Crystal  Space group  Case  Method  Remark  Result  experiment
Xe  Fmmm  -  r2SCAN+D3(BJ)  -  energy relative to the face-centred cubic (fcc) structure 22.48 meV/atom  -
AlZnAsSe  R3m  temperature: 300, grain: 20  Boltzmann equation in PET-MAD, on a structure that the potential relaxed and DFT didn't  -  relative weight of the Wigner coherence term in κ_lat at 300 K (BTE with an ML interatomic potential) 0.41 %; proportion of heat-carrying phonon scattering due to 4-phonon interactions at 300 K (Peierls-Boltzmann equation, machine-learning force field) 12.2 %; phonon mean-free-path at a normalised accumulated thermal conductivity of 0.5 at 300 K (Peierls–Boltzmann equation, ML interatomic potential) 101.0 nm; phonon thermal conductivity along a at 300 K from the BTE with MLIP force constants 19.26 W/m·K; lattice thermal conductivity along the b axis at 300 K from the Boltzmann transport equation with a machine-learning potential 19.26 W/m·K; κL,c(300 K) from MLIP + phonon BTE 17.04 W/m·K  -
UNa₆O₆  R3̄  -  r2SCAN + spin-orbit coupling  -  spin-orbit-induced spin splitting in the valence band 0.00 meV; spin-splitting coefficient αVB 0.00 eV Å; energy separation of the spin-split conduction bands 0.00 meV; spin-splitting coefficient αCB 0.00 eV Å  -
V₂O₅  Pnma  -  r2SCAN+rVV10  -  G-modulus 36.1 GPa; Young's modulus (Y) 88.3 GPa; Poisson's coefficient ν 0.22; calculated density 3.49 g/cm^3; incompressibility K 42.5 GPa; universal anisotropy index A^U 1.3  V2O5 (Pmmn): bulk modulus = 50 GPa; V2O5 (orthorhombic, Pmmn): density = 3.35 g/cm³
L12 TiIr3  Pm-3m  -  HSEsol  -  near-Fermi-level density of states (DOS, window half-width ≈ 0.2 eV) 0.477 states/eV per atom; Fermi-surface average of vF 5.857 10⁵ m/s  -
SbPO₄  Cmcm  -  G0W0+BSE  -  electron–hole binding energy of the lowest direct excitonic state 0.779 eV; E_opt (first bright exciton) 4.802 eV; refractive index at λ = 589 nm from the Bethe–Salpeter equation 2.030  -
cubic Hf3N4  I-43d  -1.5% uniaxial strain along [110]  PET-MAD-S 1.6 (machine-learned potential)  -  E_strain 2.017 meV/atom; tension-positive uniaxial stress -4.156 GPa  -
Pd7Ga2Sn  I4/mmm  -  r2SCAN  -  ε2^inter(3 eV) 11; ε2^inter(5 eV) 5.2  -
GeRuS  Pmn2₁  -  r2SCAN  -  maximum squared thickness-shear coupling factor 0.7 %; largest thin-film piezoelectric coefficient e31,f 0.32 C/m2; energy harvesting figure of merit in the optimum orientation 0.42 GPa  -
Cu₂PtSc  Pmmn  -  r2SCAN  -  magnitude of CQ(Cu) 9.44 MHz; highest-frequency Cu NQR line 4.80 MHz  -
amorphous Hf60Ta40 oxide  -  -  r2SCAN  a learned potential made the glass  static relative permittivity 17.736  -
Ba₂SiTe₄  P2₁/m  -  r2SCAN+rVV10  -  C11 42.0 GPa; C12 13.6 GPa; C13 21.8 GPa; C22 51.2 GPa; C23 15.2 GPa; C33 48.8 GPa  -
OsTiP  P6̄2m  -  r2SCAN  -  calculated density 10.8 g/cm^3  -
hexagonal Co(0001)/B1 MgO(100)  -  -  r2SCAN+rVV10  this method failed a lab check: work of separation  work per unit area to separate the interface into two free surfaces 0.91 J m-2  -
Ca₂V₂O₉  C2/c  -  r2SCAN  without LO-TO splitting  highest phonon wavenumber at q = 0 (without LO–TO splitting) 1603 cm⁻¹  -
RbSb₂  C2/m  -  r2SCAN  -  formation energy -0.41 eV/atom  -
BeP₂  P2₁/c  carriers: holes  HSE06  -  smallest eigenvalue of the HSE06 hole effective mass tensor 0.22 m0; HSE06-calculated hole mass mh along the highest-mass direction 4.00 m0; assured hole density-of-states effective mass (HSE06) 1.24 m0; valence band complexity factor Nv*K* from HSE06 4.3; assured valence-band Fermi surface complexity factor Nv*K* from HSE06 4.3; smallest HSE06 direct gap between the top two valence bands near the band edge 0.00 eV  -
Zn₂CdMgO₄  Pc  temperature: 900, bands: hse06, carriers: electrons, doping: 19  AMSET without the carriers' screening of phonons (r2SCAN's bands fitted to HSE06's, with spin-orbit coupling)  -  thermoelectric power from AMSET for 10¹⁹ electrons/cm³ at 900 K -269 μV K⁻¹; peak n-type thermoelectric power factor S²σ at 900 K from AMSET 3.2 μW/(cm K²); AMSET power factor at 900 K and optimal electron doping along the most favourable axis 3.2 μW/(cm K²); AMSET peak σS² along the most favourable axis divided by σS² along the least favourable axis at equal n-type doping and 900 K 1.0; zT_max (n-type, 900 K, assumed κ_lat) 0.23  -
MgSe  R3m  uniaxial strain ε = -0.8% along [11̄00]  PET-MAD-S 1.6+D3(BJ) (machine-learned potential)  -  lowest optical phonon frequency at Γ (imaginary shown as negative) 48.88 cm⁻¹; average lattice thermal conductivity at 300 K 16.80 W/m·K; 300 K lattice thermal conductivity (LTC) transverse to the c axis 17.86 W/m·K; κph ∥ c at 300 K 14.68 W/m·K; κl,avg (300 K, no isotope scattering) 18.28 W/m·K  -
Y₂TeSe₂  Immm  -  a model fitted to full electron-phonon transport (PBEsol, on bands fitted to HSE06's)  not converged  maximum n-type power factor (direction-averaged, from a model fitted to full matrix elements) 4.2 μW/(cm K²)  -
Sn₂O₃  P2₁/c  -  optB86b-vdW  -  formation energy -1.65 eV/atom  -
Sn₂K₂Si₂O₇  P3̄m1  -  r2SCAN  -  K-projected ⟨ωph⟩ 126 cm⁻¹; Sn-projected ⟨ωph⟩ 144 cm⁻¹; Si-projected ⟨ωph⟩ 584 cm⁻¹; O-projected ⟨ωph⟩ 471 cm⁻¹  -
C₁₀H₉BrCuNS  P1̄  -  r2SCAN+rVV10  -  magnitude of CQ(Cu) 55.7 MHz; highest-frequency Cu NQR line 31.5 MHz; electric field gradient (EFG) Vzz at sulfur nuclei 17.5 ×10²¹ V/m²; asymmetry parameter η of the S EFG tensor 0.56; magnitude of CQ(S) 29.3 MHz; highest-frequency S NQR line 15.4 MHz  -
C₈H₇ClO  P2₁2₁2₁  -  r2SCAN+rVV10  -  Cl 3p orbital occupancy per atom 5.1; occupied Cl 3p band center relative to the valence band maximum -3.10 eV  -
P63/mmc Tb(0001) on P41212 MgAs4(100)  -  -  r2SCAN+rVV10  -  smallest cross-interface atomic separation 2.70 angstrom; interface dipole potential step ΔV -0.78 eV  -
MgRuCuZn  Pmmm  99Ru Mössbauer spectrum  r2SCAN  -  Ru Mössbauer isomer shift with respect to ruthenium metal -0.58 mm/s; Mössbauer quadrupole coupling of ruthenium 0.12 mm/s; electric field gradient (EFG) Vzz at ruthenium nuclei 1.53 ×10²¹ V/m²; asymmetry parameter η of the Ru EFG tensor 0.85  -
FeMg₁₄CaO₁₆  Pmmm  -  r2SCAN+U and HSE06  -  high-frequency dielectric constant 3.14; ε_ion 8.18; refractive index (RI) 1.77; refractive index anisotropy (Δn) 0.016; sub-bandgap reflectance 0.077; electronic part of the polarisability (αel) 30.8 Å³ per formula unit  -
Nb3Mn3ZnSi2  Pnma  (110) surface  r2SCAN  -  workfunction 3.98 eV  -
SnNiCu₂S₄  P1  -  HSE06  -  calculated band gap 1.01 eV  SnNiCu2S4 (phase not stated): optical gap = 1.35 eV (direct, Cu-rich and Ni-poor film, Tauc plot)
InSnCl3  R3c  -  r2SCAN+rVV10  -  ab-plane effective electron mass 0.89 m0; electron effective mass me* along the c direction 0.97 m0  -
FrScC₂O₆  C2/c  -  r2SCAN shifted to the HSE06 gap  -  refractive index at 589 nm in a direction 29° from the a axis 1.65; refractive index along the b axis at 589 nm 1.69; n at 589 nm along the indicatrix axis 54° from the crystallographic c axis 1.76  -
Co(OH)F  R3m  -  r2SCAN+U+rVV10  -  ab-plane effective electron mass 0.72 m0; electron effective mass me* along the c direction 0.97 m0  -